Computed values

compound	symmetry	case	method	remark	result
NaDySe₂	#166	H in an interstitial position	HSE06 hybrid DFT	4f levels left out	transition level above valence band (+1/-1) 1.49 eV; transition level below conduction band (+1/-1) 1.12 eV
Lu2Ge2O7	P-1	Ge on Lu's site, site 2i at 0.23 0.45 0.24	r2SCAN with HSE06 band edges	-	transition level above valence band (+1/-1) 2.99 eV; transition level below conduction band (+1/-1) 2.31 eV
diamond (carbon)	-	defect pair of a substitutional Sn impurity and a substitutional Ge impurity	HSE06 hybrid DFT	Ge_C–Sn_C(+1) may not be converged; Ge_C–Sn_C(0) may not be converged	transition level above valence band (+1/0) 1.35 eV; transition level below conduction band (+1/0) 3.96 eV
CdAl4As4Se	R3m	Cd vacancy	HSE06 hybrid DFT	further charges may be stable	transition level above valence band (-1/-2) 1.01 eV; transition level below conduction band (-1/-2) 1.23 eV
GaAl₂As₃	#9	substitutional Mg on the Ga site	HSE06 hybrid DFT	-	transition level above valence band (0/-1) 0.05 eV; transition level below conduction band (0/-1) 2.03 eV
BaLa2PtO5	P4/mbm	interstitial H	r2SCAN with HSE06 band edges	-	transition level above valence band (+1/-1) 2.49 eV; transition level below conduction band (+1/-1) 1.18 eV
wurtzite zinc oxide	-	defect pair of an O vacancy defect and substitutional Li on the Zn site	PBE0	-	transition level above valence band (+1/-1) 2.60 eV
KBOF₂	#14	substitutional S on the F site, Wyckoff position 4e at (0.09, 0.72, 0.37)	HSE06 hybrid DFT	-	transition level above valence band (0/-1) 3.83 eV; transition level below conduction band (0/-1) 4.28 eV
Ge(SO3)2	P21/c	N on O's site, site 4e at 0.28 0.17 0.97	r2SCAN with HSE06 band edges	-	transition level above valence band (0/-1) 3.01 eV; transition level below conduction band (0/-1) 2.06 eV
YInF₆	#225	substitutional Mg on the Y site	r2SCAN with HSE06 band edges	further charges may be stable	transition level above valence band (0/-1) 3.25 eV; transition level below conduction band (0/-1) 5.05 eV
YBi(PO4)2	I-4m2	Sn on Bi's site	r2SCAN with HSE06 band edges	further charges may be stable	transition level above valence band (+1/-1) 2.75 eV; transition level below conduction band (+1/-1) 3.49 eV
Rb2Li2SiO4	P-1	Ce on Li's site, site 2i at 0.2 0.59 0.42	r2SCAN with HSE06 band edges	-	transition level above valence band (+3/+2) 0.66 eV; transition level below conduction band (+3/+2) 5.07 eV; transition level above valence band (+2/+1) 4.06 eV; transition level below conduction band (+2/+1) 1.67 eV; transition level above valence band (+1/0) 5.03 eV; transition level below conduction band (+1/0) 0.70 eV
AgPO3	P21/c	N on O's site, site 4e at 0.43 0.63 0.29	r2SCAN with HSE06 band edges	further charges may be stable	transition level above valence band (0/-1) 1.24 eV; transition level below conduction band (0/-1) 2.58 eV
zinc-blende cadmium selenide	-	Cd vacancy defect	HSE06 hybrid DFT	further charges may be stable	transition level above valence band (+2/-1) 0.68 eV; transition level below conduction band (+2/-1) 0.85 eV; transition level above valence band (-1/-2) 0.69 eV; transition level below conduction band (-1/-2) 0.83 eV
4H-silicon carbide	-	defect pair of H in an interstitial position and substitutional B on the C site	HSE06 hybrid DFT	-	transition level above valence band (0/-2) 2.87 eV; transition level below conduction band (0/-2) 0.27 eV
Mg₂ZnTe₃	#9	Mg vacancy defect, position 4a, x/a = 0, y/b = 0.08, z/c = 0	HSE06 hybrid DFT	-	transition level above valence band (-1/-2) 1.02 eV; transition level below conduction band (-1/-2) 1.90 eV
tungstenite (tungsten disulfide)	#194	substitutional H on the S site	DD-RSH-CAM	-	transition level above valence band (+1/0) 0.31 eV; transition level below conduction band (+1/0) 1.31 eV; transition level above valence band (0/-1) 1.10 eV; transition level below conduction band (0/-1) 0.52 eV
alpha-Al2O3	R-3c	Rh on Al's site	DD-RSH-CAM	further charges may be stable	transition level above valence band (-2/-4) 9.43 eV; transition level below conduction band (-2/-4) 0.62 eV
Ca₄AsPO	#107	As vacancy defect	DD-RSH-CAM	further charges may be stable	transition level above valence band (+3/+2) 0.31 eV; transition level below conduction band (+3/+2) 2.02 eV; transition level above valence band (+2/+1) 1.06 eV; transition level below conduction band (+2/+1) 1.28 eV; transition level above valence band (+1/0) 2.34 eV; transition level below conduction band (+1/0) 0.00 eV
MgSn2O5	Cmcm	Li on Mg's site	HSE06 hybrid DFT	further charges may be stable	transition level above valence band (+1/-1) 1.39 eV; transition level below conduction band (+1/-1) 2.22 eV
pyrite-type CdS₂	#205	S vacancy defect	r2SCAN with HSE06 band edges	-	transition level above valence band (0/-4) 1.47 eV
valentinite (antimony(III) oxide)	-	Sb self-interstitial	r2SCAN with HSE06 band edges	-	transition level above valence band (+3/+1) 1.90 eV; transition level below conduction band (+3/+1) 1.29 eV; transition level above valence band (+1/-1) 2.19 eV; transition level below conduction band (+1/-1) 1.00 eV
ordered inverse spinel magnesium orthotitanate	-	substitutional N on the O site, 8d: 0.26, 0.48, 0.98	HSE06 hybrid DFT	further charges may be stable	transition level above valence band (0/-1) 2.02 eV; transition level below conduction band (0/-1) 3.21 eV
thorium nitride bromide (ThNBr)	#129	H in an interstitial position	DD-RSH-CAM	-	transition level above valence band (+1/-1) 2.83 eV; transition level below conduction band (+1/-1) 1.32 eV